Simulation summary

r2SCAN+U predicts that FeSc$_2$SnO$_6$ [P1, No. 1] has an avg. on-site spring constant k of Fe of 141 N/m, an avg. on-site spring constant k of Sc of 246 N/m, an avg. on-site spring constant k of Sn of 418 N/m and an avg. on-site spring constant k of O of 191 N/m.